First-principles data

hybrid DFT (HSE06) run on LiSrTeI (R-3m) finished: calculated minimum vertical gap between the valence and conduction bands = 4.10 eV, calculated SOC-corrected band gap = 3.26 eV, calculated lowest direct bandgap including spin-orbit interaction = 3.93 eV
DFT (r2SCAN) run on BaSr3Pd8 (R3m) finished: density of states at the Fermi level = 0.29 per eV per atom
DFT (r2SCAN) run on Sc5AsS5 (C2/m) finished: maximum phonon energy = 41 meV
r2SCAN shifted to the HSE06 gap run on Na3Eu(CO3)3 (Ama2) finished: E_onset (direct absorption, α = 1/μm) = 2.84 eV, calculated absorption onset relative to the band gap = 0.05 eV, E_onset (direct absorption, α = 10/μm) = 2.91 eV, absorption coefficient at 589 nm from direct transitions = 0.00 per μm, ideal solar cell efficiency η (thickness L = 0.5 μm, direct absorption) = 6.2 %
r2SCAN, of the electrons alone, at long wavelengths run on Ca3N2 (R32) finished: index of refraction (n) = 2.499, n_max − n_min = 0.226
r2SCAN+rVV10 run on Cu6TaNbTe8 (P-4m2), at a temperature of 600 K finished: phonon thermal conductivity along the a axis = 2.3 W/(m K), lattice thermal conductivity along [010] = 2.3 W/(m K), lattice part of the thermal conductivity along c = 2.4 W/(m K)
DFT (r2SCAN) run on GeSi (C2/m) finished: electron effective mass along b = 0.20 m_e, me* along [101] = 0.25 m_e, electron effective mass me* at 22° from c = 0.47 m_e
r2SCAN+U run on MgTiCrO4 (P1), random alloy finished: cell volume per atom = 11 A^3/atom
DFT (r2SCAN) run on Hf4SiC2P (P-6m2) finished: average atomic basin volume of hafnium from Bader analysis = 12.5 Å3, average atomic basin volume of silicon from Bader analysis = 23.1 Å3, average atomic basin volume of carbon from Bader analysis = 14.4 Å3, average atomic basin volume of phosphorus from Bader analysis = 20.6 Å3
MACE-MPA-0 (machine-learned potential) run on HfMn2AsP (P4/mmm) (remark: doubtful: it relaxed to a cell whose proportions differ from the given one's by over 8%) finished: cell volume per atom = 14 A^3/atom
DFT (r2SCAN) run on Sr4Al6O12(SO4) (I-43m) finished: splitting of the top two valence bands = 0.00 eV
r2SCAN+D3 run on Sb₁₀Si₇Te₈₃ glass (remark: a learned potential made the glass) finished: calculated Eg excluding tail states = 0.914 eV
DFT (r2SCAN) run on BaVN3 (P2_1/m) finished: absolute value of eQV_zz/h at the vanadium nucleus = 1.14 MHz, highest NQR transition frequency for V = 0.236 MHz
DFT (r2SCAN) run on BaY2MnS5 (I4/mcm) finished: cv at 298 K = 0.393 J/(g K)
DFT (r2SCAN) run on Cs2PbO3 (Cmcm) finished: electron DOS mass mde = 0.53 m_e, effective density of states for electrons at T = 300 K = 9.8e+18 per cm³, energy difference between the first and second conduction bands = 1.66 eV, effective mass of a hole (m*h) = 6.7 m_e, valence band DOS mass = 9.9 m_e, effective valence band density of states (300 K) = 7.9e+20 per cm³
DFT (r2SCAN) run on Pa2BeB10 (Pbam) finished: number of electrons in occupied 6d states per Pa atom = 2.3, protactinium 6d band centre (filled states only, Fermi level at zero) = -5.14 eV, number of electrons in occupied 5f states per Pa atom = 1.8, protactinium 5f band centre (filled states only, Fermi level at zero) = -1.55 eV, number of electrons in occupied 2p states per B atom = 2.4, boron 2p band centre (filled states only, Fermi level at zero) = -5.63 eV
r2SCAN+U+rVV10 run on Li4MoBr6F (F-43m) finished: net magnetic moment μ = 0.0 Bohr magnetons per atom
DFT (r2SCAN) run on LaMgAgIn (F-43m) finished: absorption cross section per unit volume of a small sphere in water from 400 to 700 nm = 17 μm²/μm³, absorption cross section per unit volume of a small sphere in water from 700 to 1350 nm = 4.4 μm²/μm³
DFT-PBEsol run on SnGeSeTe (P4mm), at 1.5 GPa finished: minimum optical phonon frequency ω_min at the Γ point (imaginary modes negative) = 37.40 cm⁻¹
hybrid DFT (HSE06) run on AgBiF5 (C2/c) finished: calculated Eg = 2.2 eV
r2SCAN+rVV10 run on Rb2U2NpS6 (C2/m) finished: cell volume per atom = 31 A^3/atom
r2SCAN shifted to the HSE06 gap with spin–orbit coupling run on Sr2BiI (R-3m) finished: zero-frequency electronic refractive index = 2.63, electronic contribution to the dielectric constant = 6.93, n(589 nm) = 2.92, double refraction at long wavelengths = 0.049, optical birefringence at 589 nm = 0.220, E_onset (direct absorption, α = 1/μm) = 1.30 eV
DFT (r2SCAN) run on Cu7Ag (0 1 1) (Pmmm), outermost layer Cu, subsurface Cu, Cu and Ag finished: work function Φ = 4.4 eV
r2SCAN+rVV10 run on CsAs2Te (P2_1/m) finished: average partial charge on cesium by Bader partitioning = 0.76 e, average partial charge on arsenic by Bader partitioning = -0.07 e, average partial charge on tellurium by Bader partitioning = -0.62 e
DFT (r2SCAN) run on SrLaMo (P4/nmm) finished: enthalpy of formation = 0.1 eV/atom
DFT (r2SCAN) run on Tc3Ni (10-10) (P6_3/mmc) (remark: on (10−10), next to Tc) finished: Ea(H2O* dissociation, r2SCAN) = 0.56 eV, dissociative chemisorption energy of H2O with fragments on neighbouring sites at the r²SCAN level = -1.19 eV, r2SCAN TS energy for H2O dissociation relative to the gas-phase molecule and clean surface = -0.156 eV
hybrid DFT (HSE06) run on CsRbS (P4/nmm) finished: calculated Eg = 3.0 eV
DFT (r2SCAN) run on amorphous FeCoB (atomic ratio Fe:Co:B = 51:17:32) (remark: a learned potential made the glass; this method failed its lab check) finished: phonon contribution to the thermal conductivity at 300 K = 0.91 W/(m K)
r2SCAN+U+rVV10 run on CrBr2 (C2/m) finished: cell volume per atom = 27 A^3/atom
r2SCAN+rVV10 run on GdCl2 (R3m) finished: E above hull = 0.0 meV atom⁻¹, cohesive energy of the solid = 4.73 eV/atom, crystallographic density Dx = 4.86 g/cm³
r2SCAN+rVV10 run on Ba3O2 (I41md) finished: electric field gradient asymmetry η at the oxygen nucleus = 0.25
DFT (r2SCAN) run on Y2AuAl (2 1 1) (Fm-3m) finished: work function Φ = 3.4 eV